Calculated properties

a-Ge–As–Se (28 at.% Ge, 21 at.% As and 51 at.% Se) by r2SCAN+rVV10 (remark: a learned potential made the glass) → cv (harmonic, 500 K) 0.320 J/(g K), cv (harmonic, 600 K) 0.322 J/(g K)
orthorhombic VCuZn [Cmme] by DFT (r2SCAN) → elastic constant C11 164 GPa, elastic constant C12 149 GPa, elastic constant C13 122 GPa, elastic constant C22 223 GPa, elastic constant C23 67.6 GPa, elastic constant C33 235 GPa
monoclinic Ti3Mo13 [C2/m] by r2SCAN+rVV10 → ωp,mid/ωp,max (principal values) 0.91, planar-surface αs 33 %, luminous transmittance in daylight (10 nm film) 14 %, plasmonic FOM (−Re ε/Im ε) at 633 nm 0.06, reflectance at 633 nm 61 %, difference in reflectivity between polarization directions at a wavelength of 633 nm 2 points
monoclinic TlUO3Cl [P21/m] by r2SCAN+rVV10 → occupation n_6s per Tl atom 1.9, occupied Tl 6s band center relative to the valence band maximum -2.69 eV, occupation n_6p per Tl atom 0.5, occupied Tl 6p band center relative to the valence band maximum -2.98 eV, occupation n_6d per U atom 1.7, occupied U 6d band center relative to the valence band maximum -3.68 eV